Simulation summary

1. C10H12CoNO7P (#2): r2SCAN+rVV10 volume of the conventional unit cell (64 atoms) 565.8 Å³, volume per atom 8.840 Å³
2. TaCrH (#38): MACE-MPA-0 (machine-learned potential) unit-cell volume 63.51 Å³, number of formula units Z 2
3. Cu2InGaO4 (#10): MACE-MPA-0+D3(BJ) (machine-learned potential) volume of the unit cell 100.8 Å³, number of formula units Z 1, volume per atom 12.60 Å³
4. SbB7N8 (#35): GFN1-xTB (tight binding) unit cell volume 279.5 Å³, number of formula units Z 2
5. BaLa2O2 (#139): SOGGA cell volume 327.5 Å³, number of formula units Z 2
6. Cd3STe2 (#186): r²SCAN unit-cell volume (12 atoms) 381.6 Å³, volume per atom 31.80 Å³
7. Lu3MgAs3Te (#217): r²SCAN unit-cell volume 1523 Å³, number of atoms in the cell 64
8. ZrO2 (P42/nmc): PET-OMat-S+D3(BJ) (machine-learned potential) volume of the unit cell (6 atoms) 67.85 Å³
9. La2Ru6Si3Ge (#187): GGA-PBEsol conventional cell volume 198.9 Å³, number of formula units Z 1
10. AuAlSe2 (C2/c): r²SCAN unit cell volume 355.6 Å³, number of atoms in the cell 16, volume per atom 22.22 Å³
11. Zn7S5SeTe (#160): MACE-MPA-0 (machine-learned potential) unit cell volume (hexagonal axes) 755.3 Å³, number of atoms in the cell 42
12. AgInSn (#10): PET-MAD-S 1.6 (machine-learned potential) unit cell volume (6 atoms) 138.4 Å³